First-principles data

compound	space group	functional	result
In3CuPt2Y3	No. 189	DFT-r2SCAN	Y 4d partial density of states at the Fermi level per eV per Y atom 0.81; Pt 5d partial density of states at the Fermi level per eV per Pt atom 0.18; Cu 3d partial density of states at the Fermi level per eV per Cu atom 0.063; In 5s partial density of states at the Fermi level per eV per In atom 0.031; In 5p partial density of states at the Fermi level per eV per In atom 0.52
SnPd2Sc2	No. 166	DFT-r2SCAN	Sc 3d partial density of states at the Fermi level per eV per Sc atom 0.36; Pd 4d partial density of states at the Fermi level per eV per Pd atom 0.051; Sn 5s partial density of states at the Fermi level per eV per Sn atom 0.004; Sn 5p partial density of states at the Fermi level per eV per Sn atom 0.080
GaBa8N2	No. 12	r2SCAN+rVV10	Ba 5d partial density of states at the Fermi level per eV per Ba atom 0.28; Ga 4s partial density of states at the Fermi level per eV per Ga atom 0.006; Ga 4p partial density of states at the Fermi level per eV per Ga atom 0.64; N 2p partial density of states at the Fermi level per eV per N atom 0.061
Ir12Mg2Si7	No. 174	DFT-r2SCAN	Ir 5d partial density of states at the Fermi level per eV per Ir atom 0.31; Si 3p partial density of states at the Fermi level per eV per Si atom 0.11
Zn3NiBa	No. 63	DFT-r2SCAN	Ba 5d partial density of states at the Fermi level per eV per Ba atom 0.79; Ni 3d partial density of states at the Fermi level per eV per Ni atom 0.41; Zn 3d partial density of states at the Fermi level per eV per Zn atom 0.007
Pt3NaB	No. 191	DFT-r2SCAN	Pt 5d partial density of states at the Fermi level per eV per Pt atom 0.31; B 2p partial density of states at the Fermi level per eV per B atom 0.12
Sn4Pt3Rh	No. 10	DFT-r2SCAN	Rh 4d partial density of states at the Fermi level per eV per Rh atom 0.43; Pt 5d partial density of states at the Fermi level per eV per Pt atom 0.23; Sn 5s partial density of states at the Fermi level per eV per Sn atom 0.062; Sn 5p partial density of states at the Fermi level per eV per Sn atom 0.39
PdCa2BaO5	No. 71	DFT-r2SCAN	Ba 5d partial density of states at the Fermi level per eV per Ba atom 0.003; Ca 3d partial density of states at the Fermi level per eV per Ca atom 0.006; Pd 4d partial density of states at the Fermi level per eV per Pd atom 0.19; O 2p partial density of states at the Fermi level per eV per O atom 0.056
Ga4Rh2Ba3	No. 12	DFT-r2SCAN	Ba 5d partial density of states at the Fermi level per eV per Ba atom 0.55; Rh 4d partial density of states at the Fermi level per eV per Rh atom 0.52; Ga 4s partial density of states at the Fermi level per eV per Ga atom 0.055; Ga 4p partial density of states at the Fermi level per eV per Ga atom 0.59
IrNi3Sr2Ge4	No. 115	DFT-r2SCAN	Sr 4d partial density of states at the Fermi level per eV per Sr atom 0.38; Ni 3d partial density of states at the Fermi level per eV per Ni atom 0.49; Ir 5d partial density of states at the Fermi level per eV per Ir atom 0.62; Ge 4s partial density of states at the Fermi level per eV per Ge atom 0.031; Ge 4p partial density of states at the Fermi level per eV per Ge atom 0.37
Sr3Sn4	Immm	DFT-r2SCAN	Sr 4d partial density of states at the Fermi level per eV per Sr atom 0.37; Sn 5s partial density of states at the Fermi level per eV per Sn atom 0.071; Sn 5p partial density of states at the Fermi level per eV per Sn atom 0.34
La6GeP2Te3	C2/m	r2SCAN+rVV10	Te 5p partial density of states at the Fermi level per eV per Te atom 0.073
Sn3PdY	No. 65	DFT-r2SCAN	Y 4d partial density of states at the Fermi level per eV per Y atom 0.54; Pd 4d partial density of states at the Fermi level per eV per Pd atom 0.12; Sn 5s partial density of states at the Fermi level per eV per Sn atom 0.036; Sn 5p partial density of states at the Fermi level per eV per Sn atom 0.17
SrGa2Al2	I4/mmm	DFT-r2SCAN	Sr 4d partial density of states at the Fermi level per eV per Sr atom 0.22; Ga 4s partial density of states at the Fermi level per eV per Ga atom 0.071; Ga 4p partial density of states at the Fermi level per eV per Ga atom 0.22; Al 3p partial density of states at the Fermi level per eV per Al atom 0.15
AlCuCa2	No. 38	DFT-r2SCAN	Ca 3d partial density of states at the Fermi level per eV per Ca atom 0.56; Cu 3d partial density of states at the Fermi level per eV per Cu atom 0.089; Al 3p partial density of states at the Fermi level per eV per Al atom 0.86
Sc4Rh5In	P4/mmm	DFT-r2SCAN	Sc 3d partial density of states at the Fermi level per eV per Sc atom 0.17; Rh 4d partial density of states at the Fermi level per eV per Rh atom 0.18; In 5s partial density of states at the Fermi level per eV per In atom 0.008; In 5p partial density of states at the Fermi level per eV per In atom 0.19